Calculated properties

Q: What does r²SCAN+rVV10 give for SiTeS in P21/c?
A: The ionisation energy of a hydrogen-like donor is 170.7 meV, the effective Bohr radius of a hydrogenic donor is 5.6 angstrom and the static dielectric constant for point-charge screening is 7.5.